First-principles data

crystal & space group & theory & result \\
\hline
triclinic GaAsS3Se & #1 & PET-OMAD-S (machine-learned potential) & unit-cell volume (Z = 1) 142.9 Å³ \\
trigonal NbTa$_{2}$Si$_{2}$C$_{5}$ & P3m1 & r2SCAN+SOC & unit-cell volume 125.7 Å³; number of atoms in the cell 10 \\